Calculated properties

Compound; Symmetry; Method; E_form [eV/atom]
W14O41(O2); P-1; r2SCAN; -2.2
Ag2CdGeSe4; I-4, no. 82; r2SCAN; -0.4